NaLaS2 [P21/c] | r²SCAN | magnetic moment: 0.00 μB per formula unit